A (001) slab of orthorhombic Ag₂O₂Pd in Immm (terminated by AgO over Pd, from the bulk band edges) was studied in DFT (r2SCAN), where its surface electron affinity equals 4.6 eV. Within r²SCAN+rVV10, a (011) slab of triclinic Bi₂Br₇Cs in P1̄ (terminated by 2 Br over CsBr, from the bulk band edges) is found to have a surface electron affinity of 3.7 eV. A (010) slab of orthorhombic LaO₃Pt in Pbcm (terminated by LaO₂ over Pt, from the bulk band edges) was studied in hybrid DFT (HSE06), where its surface electron affinity equals 4.9 eV. Within hybrid DFT (HSE06), the (001) surface of Sr2NdBiO6 in P21/c (ending in 2 O over NdBi, from the bulk band edges) (remark: 4f levels left out) is found to have a surface electron affinity of 2.8 eV. Within r²SCAN+rVV10, a (100) slab of monoclinic Cl₄O₂PuRb₂ in C2/m (terminated by Rb over O, from the bulk band edges) is found to have a surface electron affinity of 5.1 eV. A (0001) slab of trigonal As₂CaZn₂ in P3̄m1 (terminated by Zn over As, from the bulk band edges) was studied in hybrid DFT (HSE06), where its surface electron affinity equals 3.3 eV. A (101) slab of monoclinic HfS₃ in P2₁/m (terminated by S over S and HfS, from the bulk band edges) was studied in hybrid DFT (HSE06), where its surface electron affinity equals 4.4 eV. The (001) surface of CaSb2F8 in C2/m (ending in Sb over F, from the bulk band edges) was studied in hybrid DFT (HSE06), where its surface electron affinity equals 1.7 eV. A (111̄) slab of monoclinic Li₂Se₃Sn in Cc (terminated by a half layer of Se over Sn, from the bulk band edges) was studied in hybrid DFT (HSE06), where its surface electron affinity equals 5.0 eV. Within DFT (r2SCAN), a (010) slab of orthorhombic ordered In₀.₅Al₀.₅N in Pna2₁ (terminated by N over InAl, from the bulk band edges) is found to have a surface electron affinity of 3.9 eV. Within DFT (r2SCAN), a (001) slab of monoclinic Br₂I₂In₂Sn in C2/m (15.0 Å thick film) is found to have a surface electron affinity of 3.2 eV. Within DFT (r2SCAN), a (110) slab of orthorhombic LaMg₂N₄Nb in Pmn2₁ (terminated by La over N, from the bulk band edges) is found to have a surface electron affinity of 0.5 eV. Within hybrid DFT (HSE06), a (100) slab of orthorhombic Cl₇Ga₃ in Pna2₁ (terminated by a half layer of Cl over Cl, from the bulk band edges) is found to have a surface electron affinity of 2.7 eV. A (102̄) slab of triclinic C₄H₆CdClN₃O₃S in P1̄ (terminated by H (out of O₂H) over 2 O (out of O₂H) and C, from the bulk band edges) was studied in r²SCAN+rVV10, where its surface electron affinity equals 2.4 eV. Within hybrid DFT (HSE06), the (021) surface of Bi2Al4O9 in Pbam (ending in O over AlO, from the bulk band edges) is found to have a surface electron affinity of 2.9 eV. A (010) slab of triclinic C₁₆H₁₂CdN₁₀S₂ in P1̄ (terminated by N over C and S, from the bulk band edges) was studied in hybrid DFT (HSE06), where its surface electron affinity equals 3.4 eV.